tetragonal PtMo2Ti2 in I4/mmm | DFT (PBEsol) | formation energy per atom: -0.53 eV per atom
monoclinic Zr5Se8 in Cm | r2SCAN+rVV10 | D(EF): 0.45 per eV per atom
trigonal BiNaKFr in P-3m1 | r2SCAN+rVV10 | atomic volume: 44.0 Å3/atom
half-Heusler YPdSb in F-43m | HSE06 with spin-orbit coupling | signed inversion gap at the HSE06 level (positive if normal, negative if inverted): 1.12 eV | HSE06+SOC band gap: 0.33 eV | HSE06 topological band gap: 0.00 eV
orthorhombic antimony(III,V) oxide (SbO2) in Pnna, holes in the valence band | r2SCAN + spin-orbit coupling | maximum PF/τ at room temperature: 10 ×10¹⁰ W/(m K² s) | maximum PF/τ at 600 K: 17 ×10¹⁰ W/(m K² s) | maximum PF/τ at 900 K: 19 ×10¹⁰ W/(m K² s)
orthorhombic calcium ethanedioate (CaC2O4) in Pmna, (301) surface plane, CaCO2 termination above CO2, from the bulk band edges | hybrid DFT (HSE06) | valence band maximum below the vacuum level: 7.76 eV
monoclinic Mn5O8 in C2/m, T = 600 K | r2SCAN+U | lattice thermal conductivity (kL): 6.5 W/(m K) | lattice thermal conductivity without isotope scattering: 6.5 W/(m K) | lattice thermal conductivity κL for 100 nm grains: 4.9 W/(m K) | lattice thermal diffusivity (D_lat): 1.8 mm²/s | isochoric volumetric heat capacity: 3.61 MJ/(m³ K) | anharmonic phonon linewidth as a percentage of phonon frequency (weighted by heat capacity): 2.3
tetragonal RuMg2O4(100) in P4_122, half a layer of O termination above 2 Mg | DFT (r2SCAN) | avg. surface energy γs: 1.75 J/m^2 | energy of occupied surface states above the valence band maximum: 0.23 eV | average isotropic surface stress (positive = tensile): 0.6 N/m
tetragonal Mg4BaGe3 in P4/mmm, conduction-band electrons | r2SCAN + spin-orbit coupling (remark: The undoped crystal's own electrons and holes change the coefficient by 10 μV/K or more up to 10²⁰ per cm³ at 300 K, up to 10²⁰ at 600 K and up to 10²⁰ at 900 K, and the second set's often at heavier doping and lower temperature too. Those values, of which some even have their sign reversed, hang on the overlap, and on giving electrons and holes the same relaxation time. r2SCAN can close a real gap. HSE06 gives these bands no gap) | Seebeck coefficient at 900 K and a carrier concentration of 1e+18 cm⁻³: 31 uV/K | Seebeck coefficient at 900 K and a carrier concentration of 1e+19 cm⁻³: 29 uV/K | Seebeck coefficient at 900 K and a carrier concentration of 1e+21 cm⁻³: -60 uV/K
tetragonal Ru5V4Mg in P4/mmm | DFT (r2SCAN) | n(V 3d) per atom summed over filled states: 3.8 | DOS-weighted average of E − EF over occupied V 3d states: -2.91 eV | n(Ru 4d) per atom summed over filled states: 7.4 | DOS-weighted average of E − EF over occupied Ru 4d states: -3.35 eV
monoclinic hafnium dioxide, interstitial Li atom adjacent to a substitutional Zr impurity at the Hf site (Li_i–Zr_Hf) | PBE0 | binding energy (positive if bound) for (Zr_Hf-Li_i)^{+} formed from Zr_Hf^{0} + Li_i^{+}: 0.01 eV
orthorhombic CdGdFrSe3 in Cmcm | r2SCAN+rVV10 | Se 4p-band center vs. VBM (occupied states): -1.54 eV